Simulation summary

With r2SCAN meta-GGA, we obtain for CaFe4Pt2 (P42/mnm, No. 136) a magnetic moment of 12.55 μB/formula unit.
With WC, we obtain for HoAu2In (Fm-3m) (remark: another spin order may be lower) a total magnetic moment of 3.55 μB/formula unit.
With r2SCAN meta-GGA, we obtain for AgGaLa (Imm2, No. 44) a total magnetic moment of 0.00 μB per formula unit.
Calculations on AlCo3U2 (R-3m, No. 166) with r2SCAN meta-GGA yield a total magnetic moment per formula unit of 2.99 μB.
Calculations on CrC3O6 (Pnnn) with r2SCAN+U+rVV10 yield a magnetic moment of 0.00 μB/formula unit.
Calculations on Ag6AuLi (P4/mmm, No. 123) with r2SCAN meta-GGA yield a total spin moment per formula unit of 0.00 μB.
With DFT (PBEsol), we obtain for Co4PtPd4 (I4/mmm) (remark: another spin order may be lower) a total magnetic moment of 8.73 μB/formula unit.
With r2SCAN meta-GGA, we obtain for As2Cu4K (R-3m, No. 166) a magnetic moment of 0.00 μB/formula unit.